First-principles data

crystal & space group & functional & result \\
\hline
CuBaBr$_{3}$ & P2$_{1}$/c & r2SCAN+rVV10 & main component V$_{zz}$ of the EFG tensor at Ba 5.54 ×10²¹ V/m²; (V$_{xx}$ − V$_{yy}$)/V$_{zz}$ at the Ba site 0.23; size of the Ba NMR quadrupolar coupling C$_{Q}$ 31.6 MHz; highest ν$_{NQR}$(Ba) 15.9 MHz; main component V$_{zz}$ of the EFG tensor at Cu 4.10 ×10²¹ V/m²; (V$_{xx}$ − V$_{yy}$)/V$_{zz}$ at the Cu site 0.61 \\
Hf2TiAlN & P4/mmm & r2SCAN & main component V$_{zz}$ of the EFG tensor at N -2.25 ×10²¹ V/m²; (V$_{xx}$ − V$_{yy}$)/V$_{zz}$ at the N site 0.00; size of the N NMR quadrupolar coupling C$_{Q}$ 1.11 MHz; highest ν$_{NQR}$(N) 0.834 MHz \\